PuPt2GeH (Cmcm) by r²SCAN → energy above hull 36 meV/atom, cohesive energy 4.91 eV/atom, states at Fermi level 0.42 per eV per atom, unenhanced Sommerfeld coefficient 4.95 mJ/(mol K²), density 14.75 g/cm³, formation energy with spin-orbit coupling -0.707 eV/atom
Ag9In2Ga (P4/mmm) by r²SCAN → energy above hull 22 meV/atom, cohesive energy 2.81 eV/atom, states at Fermi level 0.32 per eV per atom, unenhanced Sommerfeld coefficient 9.0 mJ/(mol K²), density 9.83 g/cm³